compound	symmetry	system	functional	remark	result
CrTeSe4	P2/m	at 300 K	r2SCAN+rVV10	-	median MFP of heat-carrying phonons 49 nm; median speed of heat-carrying phonons 2.2 km/s; median phonon scattering time for heat-carrying modes 21 ps
Y2SnC	R-3m	-	r2SCAN meta-GGA	-	(ρλ)_max (worst transport axis) 120 ×10⁻¹⁶ Ω m²
CuNi2S3	Fdd2	-	r2SCAN meta-GGA	-	zz component of the Cu electric-field-gradient tensor in its principal axis system 1.34 ×10²¹ V/m²; EFG asymmetry (Cu) 0.23; modulus of the copper nuclear quadrupole coupling e²Qq/h 7.15 MHz; highest zero-field quadrupole resonance frequency of the Cu nuclei 3.61 MHz
SrMoF7	P21	-	r2SCAN+U	-	Curie point T_c 1.0 K; T_MF 1.5 K; Curie-Weiss temperature θ_CW 1.5 K; spin-wave bandwidth 1.6 meV; spin wave stiffness parameter D_sw 2.7 meV Å²; exchange stiffness constant A_ex 0.01 pJ/m
YSc2N3	P-3m1	-	r2SCAN's bands fitted to HSE06's (with spin-orbit coupling)	-	HSE06+SOC band gap of the bands used 0.91 eV
Rh2PtZn3	P-3m1	-	r2SCAN meta-GGA	-	distance between the nearest rhodium and zinc atoms 2.57 Å; distance between the nearest platinum and zinc atoms 2.60 Å
CuNbO3	C2/m	electron trapped by its own lattice distortion	r2SCAN meta-GGA	-	polaron binding energy 0.23 eV
ThZnGe2	I4/mmm	-	r2SCAN meta-GGA	-	(ρλ)_max (worst transport axis) 122 ×10⁻¹⁶ Ω m²
Ti2Cr3Si	P63/mmc	-	r2SCAN meta-GGA	-	calculated band-gap energy 0.00 eV
CoNi6Al	P4/mmm	transition: Curie	r2SCAN linear response	-	mean-field T_C from linear-response exchange parameters 1066 K; Curie-Weiss temperature from linear response 1066 K; spin-wave bandwidth (linear response) 129 meV
FeSi-type ruthenium monosilicide	-	P(Si), at the allowed chemical potentials that minimize its formation energy	r2SCAN with HSE06 band edges	further charges may be stable	energy of formation for net charge +1 with the electron chemical potential at the VBM 0.13 eV
BaTe2O6	Cmcm	-	r2SCAN meta-GGA	-	Bader partial charge averaged over Ba sites 1.70 e; Bader partial charge averaged over Te sites 2.90 e; Bader partial charge averaged over O sites -1.25 e